Calculated properties

1. Fe3Co2Pd in P-3m1: r2SCAN meta-GGA cell volume V 73.99 Å³, number of formula units Z 1
2. Rb2HgBi in Cmcm: r2SCAN+SOC volume of the unit cell (Z = 4) 667.7 Å³
3. Cs2AgAlCl6 in Fm-3m: PET-OMAD-S (machine-learned potential) cell volume (Z = 4) 1030 Å³
4. hexagonal lithium zinc antimonide in P6_3mc: r2SCAN meta-GGA unit cell volume 121.1 Å³, number of formula units Z 2
5. TiV2Ru in F-43m: r2SCAN meta-GGA unit cell volume (16 atoms) 221.0 Å³, volume per atom 13.81 Å³
6. PdPtGeSi in Pm: DFT (PBEsol) unit cell volume (Z = 2) 123.2 Å³, volume per atom 15.40 Å³
7. Ga3Al2As5 in R3m: DFT (PBEsol) cell volume V (hexagonal axes) 682.0 Å³, number of formula units Z 3
8. α-chromium: DFT (PBEsol) conventional cell volume 22.24 Å³, number of atoms in the cell 2, volume per atom 11.12 Å³
9. FePd in Pm-3m: PET-OMat-S (machine-learned potential) (remark: not the ground state) volume of the unit cell (Z = 1) 28.27 Å³
10. La4IrGa3 in Pmm2: r2SCAN+rVV10 unit-cell volume 211.0 Å³, number of atoms in the cell 8
11. Ru2TiGe in Fm-3m: LAK cell volume V (16 atoms) 227.7 Å³
12. tin(IV) selenate in P-3: r2SCAN meta-GGA cell volume 157.1 Å³, number of formula units Z 1